Calculated properties

When K2BaPb4 in C2/c, no. 15 is calculated with r²SCAN, the energy above the convex hull is 17 meV per atom, the atomization energy per atom is 2.61 eV/atom, the electronic DOS g(EF) is 0.08 per eV per atom, the band-structure Sommerfeld coefficient γ_band is 1.33 mJ/(mol K²), the theoretical density is 6.49 g/cm3 and the spin-orbit-corrected formation energy per atom is -0.507 eV/atom.
When Sr2Pd4AuBi3 in P-4m2, no. 115 is calculated with r2SCAN+rVV10, the energy above the convex hull is 28 meV per atom, the atomization energy per atom is 3.90 eV/atom, the electronic DOS g(EF) is 0.43 per eV per atom, the band-structure Sommerfeld coefficient γ_band is 10.2 mJ/(mol K²), the theoretical density is 9.85 g/cm3 and the spin-orbit-corrected formation energy per atom is -0.555 eV/atom.